First-principles data

Au1 C2 Li1 [P-6m2] | r2SCAN | unit cell volume (Z = 1): 64.52 Å³
Rb2 Se4 Ta1 Tl1 [I-42m] | MACE-MPA-0 (machine-learned potential) | unit cell volume: 562.9 Å³ | number of formula units Z: 2
Mg7HgS2Te6 [Pm] | r2SCAN | unit cell volume: 494.9 Å³ | number of formula units Z: 1 | volume per atom: 30.93 Å³
As1 B6 P2 Sb3 [P3m1] | r2SCAN | unit cell volume (12 atoms): 182.5 Å³
C2 Ga1 Mo4 Ni1 [P-6m2] | rSCAN | unit cell volume: 102.8 Å³ | number of atoms in the cell: 8 | volume per atom: 12.85 Å³
Al3 Au1 Cu2 Sc2 Zr1 [Amm2] | PET-OMat-S (machine-learned potential) | unit cell volume: 315.2 Å³ | number of atoms in the cell: 18
B4 Ga2 La1 Nb3 [C2/c] | r2SCAN | unit cell volume: 1186 Å³ | number of atoms in the cell: 80
Ga2 La1 Pt1 Ru1 [P4/nmm] | r2SCAN | unit cell volume: 193.5 Å³ | number of formula units Z: 2
Al15 Ge16 O48 W1 [P312] | r2SCAN | unit cell volume (Z = 1): 944.8 Å³
Al1 Ga1 In2 N4 [Cm] | PBE | unit cell volume: 215.8 Å³ | number of formula units Z: 2 | volume per atom: 13.49 Å³
As2 Ga1 In6 P5 [I4mm] | PBEsol | unit cell volume: 576.9 Å³ | number of formula units Z: 2 | volume per atom: 20.60 Å³
Au1 Cl6 Cs2 Cu1 [I4/mmm] | PBEsol+D3(BJ) | unit cell volume: 502.8 Å³ | number of formula units Z: 2
BiScS3 [Pnma] | r2SCAN+rVV10 | unit cell volume: 464.0 Å³ | number of atoms in the cell: 20
Fe2 Ge1 Si1 [P2$_{1}$] | PBE | unit cell volume: 96.05 Å³ | number of formula units Z: 2
Hg2 Mg1 Pb1 Te4 [I-4] | r2SCAN | unit cell volume: 608.0 Å³ | number of formula units Z: 2 | volume per atom: 38.00 Å³
9R-zinc(II) sulfide | Stillinger-Weber (force field) | unit cell volume (hexagonal axes, 18 atoms): 355.5 Å³ | volume per atom: 19.75 Å³